Calculated properties

* Ag2NiSn (Pmn21): SevenNet-l3i5 (machine-learned potential) volume of the unit cell (8 atoms) 137.0 Å³
* Zn2GeSiBiSb3 (P1): BEEF-vdW unit-cell volume 243.5 Å³, number of formula units Z 1
* rhombohedral CuAuZn$_2$Ge$_2$ (R3m, rhombohedral): PET-OMat-S (machine-learned potential) volume of the unit cell (hexagonal axes, 18 atoms) 321.2 Å³
* YPt3Ge (P4mm): DFT-PBEsol unit-cell volume (5 atoms) 91.53 Å³, volume per atom 18.31 Å³
* monoclinic BaTa$_2$S$_6$ (C2/m, monoclinic): DFT-r2SCAN cell volume V (18 atoms) 487.1 Å³
* trigonal PtWSe$_4$ (P312, trigonal): rev-vdW-DF2 volume of the unit cell 1524 Å³, number of atoms in the cell 72
* YVO4 (I41/amd): DFT-PBEsol unit cell volume (24 atoms) 315.6 Å³
* hexagonal LaPdTl (P$\bar{6}$2m, hexagonal): DFT-r2SCAN unit cell volume (9 atoms) 221.6 Å³
* orthorhombic As$_2$O$_5$ (Fdd2, orthorhombic): MACE-MPA-0 (machine-learned potential) cell volume V (Z = 8) 943.3 Å³, volume per atom 16.84 Å³
* MgZn2Te3 (Cc): DFT-HSE06 volume of the conventional unit cell 733.2 Å³, number of atoms in the cell 24, volume per atom 30.55 Å³
* tetragonal SrAg$_2$GaGe (I4mm, tetragonal): DFT-PBEsol unit cell volume (10 atoms) 209.8 Å³
* zinc-blende AlP (F-43m): GFN1-xTB (tight binding) unit cell volume (Z = 4) 172.0 Å³
* trigonal CuPdAu$_7$ (P312, trigonal): MS1 unit cell volume (Z = 1) 144.9 Å³
* AuAg2In3 (Amm2): PBE+D3(BJ) unit cell volume 244.4 Å³, number of formula units Z 2, volume per atom 20.37 Å³
* TaGe (F-43m): MACE-MPA-0 (machine-learned potential) volume of the conventional unit cell (8 atoms) 193.6 Å³, volume per atom 24.20 Å³
* monoclinic Lu$_2$SnO$_4$ (P2$_1$/c, monoclinic): r²SCAN+rVV10 unit-cell volume (28 atoms) 394.2 Å³, volume per atom 14.08 Å³
* stishovite (SiO$_2$): DFT-r2SCAN unit-cell volume (6 atoms) 46.74 Å³
* SnGeC (P-3m1): DFT-r2SCAN unit cell volume (6 atoms) 108.3 Å³, volume per atom 18.05 Å³
* Be4ZnSe5 (I-4m2): PET-OMat-S+D3(BJ) (machine-learned potential) volume of the conventional unit cell (Z = 2) 355.8 Å³, volume per atom 17.79 Å³
* tetragonal SnSb$_2$Se$_2$Te$_2$ (I$\bar{4}$m2, tetragonal): DFT-PBEsol conventional cell volume 409.2 Å³, number of formula units Z 2
* cubic TiVMoCo (F$\bar{4}$3m, cubic): MACE-MPA-0 (machine-learned potential) unit cell volume (Z = 4) 220.0 Å³
* B-V2O5 (C2/c): DFT-HSE06 unit cell volume 286.2 Å³, number of atoms in the cell 28
* tetragonal NbAu$_6$Ni (P4/mmm, tetragonal): DFT-PBEsol unit-cell volume (Z = 1) 132.5 Å³
* tetragonal CeOs$_2$Si$_2$ (I4/mmm, tetragonal): DFT-r2SCAN unit cell volume 170.7 Å³, number of atoms in the cell 10, volume per atom 17.07 Å³